DFT results

| Formula | Space group | Functional | Unit cell volume (Z = 2) [Å³] |
|---|---|---|---|
| Co₃Mo₂Si₄ | No. 44 | r2SCAN | 243.7 |